Computed values

1. ZnSnN2 (zinc tin nitride) (space group P-4m2): first-order quasi-harmonic phonons in HSE06 (with r2SCAN's k-mesh correction) quasi-harmonic atomic volume at 300 K (HSE06) 13.54 Å3/atom, fraction of the positive contribution to thermal expansion canceled by modes with negative Grüneisen parameters at 300 K (HSE06) 4 %